Simulation summary

1. monolayer MoSSe (S side down) on Cd(10-10): r²SCAN+rVV10 VL shift on addition of the two-dimensional layer -0.218 eV